Calculated properties

At the r²SCAN level, triclinic Bi₈NbSb₇O₃₂ (P-1, #2) shows a unit cell volume (Z = 1) of 636.5 Å³. At the vdW-DF3-opt2 level, YbIn3 (Pm-3m) shows a unit cell volume of 97.48 Å³ and a number of atoms in the cell of 4. At the r²SCAN level, tetragonal TcGe₂ (I4/mmm, #139) shows a unit cell volume of 88.26 Å³ and a number of atoms in the cell of 6. At the PET-OMat-S+D3(BJ) (machine-learned potential) level, monoclinic YAgTe₂ (P2/m, #10) shows a unit cell volume of 240.1 Å³ and a number of formula units Z of 2. According to r²SCAN, orthorhombic CoTe2 (Pnnm) has a unit cell volume (6 atoms) of 134.2 Å³. According to r2SCAN+rVV10, tetragonal CeTiO₄ (P4/nbm, #125) has a unit cell volume (Z = 2) of 143.8 Å³. At the r²SCAN level, Ta2MoC3 (P-3m1) shows a unit cell volume (Z = 1) of 65.16 Å³. At the r²SCAN level, Mg5ZnSb4 (P3m1) shows a unit cell volume (10 atoms) of 253.6 Å³. According to r2SCAN+rVV10, monoclinic Sr₂MnHgO₂Se₂ (Cm, #8) has a unit cell volume of 352.5 Å³ and a number of formula units Z of 2. According to r²SCAN, monoclinic CsScTe₃ (P2₁/c, #14) has a unit cell volume of 795.6 Å³ and a number of formula units Z of 4. According to PBEsol, B1 HfC has a unit cell volume of 97.79 Å³, a number of atoms in the cell of 8 and a volume per atom of 12.22 Å³. According to r²SCAN, Sr4Zn2N2AsP (Pm) has a unit cell volume of 222.4 Å³ and a number of formula units Z of 1. According to r²SCAN, trigonal Sm₂O₃ (P-3m1, #164) has a unit cell volume of 72.26 Å³ and a number of formula units Z of 1. According to MS2, Tl4As3 (R-3m) has a unit cell volume (hexagonal axes) of 530.6 Å³ and a number of atoms in the cell of 21. According to PBEsol, Ti3VB4 (Pm) has a unit cell volume of 79.92 Å³ and a number of atoms in the cell of 8. According to GFN1-xTB (tight binding), CSi3 (R3m) has a unit cell volume (hexagonal axes) of 195.3 Å³, a number of formula units Z of 3 and a volume per atom of 16.27 Å³. According to r2SCAN+U, rutile-type FeO₂ has a unit cell volume of 60.60 Å³ and a number of formula units Z of 2. According to r²SCAN, orthorhombic Sc₁₁Co₄In₉ (Cmmm, #65) has a unit cell volume (48 atoms) of 960.5 Å³. At the MACE-MPA-0+D3(BJ) (machine-learned potential) level, stishovite (SiO2) (P42/mnm) shows a unit cell volume of 47.92 Å³ and a number of atoms in the cell of 6. According to PBEsol, La2GaAl2Sn (P-6m2) has a unit cell volume (Z = 1) of 148.8 Å³. At the r²SCAN level, Hf24Si15Sb (Imm2) shows a unit cell volume of 1455 Å³ and a number of atoms in the cell of 80. According to PBEsol, trigonal Ta₂TiSiC₄ (P3m1, #156) has a unit cell volume of 101.5 Å³ and a number of formula units Z of 1. At the PET-OMAD-S (machine-learned potential) level, monoclinic ordered W₀.₃₇₅Mo₀.₆₂₅ (C2/m, #12) shows a unit cell volume of 247.7 Å³ and a number of atoms in the cell of 16. According to PBE+D3(BJ), Sc3B5N8 (P3m1) has a unit cell volume of 167.3 Å³ and a number of atoms in the cell of 16.